Calculated properties

Calculations on KNa<sub>2</sub>Au<sub>3</sub>SbAs [R3m] with SOGGA yield a volume of the conventional unit cell (hexagonal axes, 24 atoms) of 578.8 Å³.

Calculations on ScMg<sub>4</sub>Zr<sub>2</sub> [I4/mmm] with r²SCAN yield a unit cell volume of 319.6 Å³ and a number of formula units Z of 2.

Calculations on Li<sub>4</sub>NAt [Pbcm] with r²SCAN yield a cell volume (24 atoms) of 452.2 Å³.

Calculations on GaAl<sub>2</sub>BP<sub>4</sub> [R3m] with GFN1-xTB (tight binding) yield a cell volume (hexagonal axes) of 464.7 Å³, a number of formula units Z of 3 and a volume per atom of 19.36 Å³.